Calculated properties

Compound	Symmetry	Theory	Result
BiB3S6	R3	HSE06+D3	volume of the conventional unit cell (hexagonal axes) 630.3 Å³; number of formula units Z 3; volume per atom 21.01 Å³
ZrMgN2	P3m1	PET-MAD-S 1.6 (machine-learned potential)	cell volume V 50.83 Å³; number of atoms in the cell 4
Cd3ZnSe4	P-43m	DFT (PBEsol)	volume of the unit cell 213.3 Å³; number of atoms in the cell 8
Al3InN2As2	P-4m2	PET-OMAD-S (machine-learned potential)	cell volume V 131.9 Å³; number of formula units Z 1
NaLi2Tl2Br5	Cm	DFT (PBEsol)	cell volume V (20 atoms) 554.0 Å³
GaNaF4	Cmcm	DFT (PBEsol)	conventional cell volume 383.6 Å³; number of formula units Z 4
Ni9Mn2Hf	P4/mmm	PET-OMat-S (machine-learned potential)	volume of the unit cell (12 atoms) 141.6 Å³
Ag2Ni	Immm	DFT (PBEsol)	volume of the conventional unit cell (Z = 2) 87.02 Å³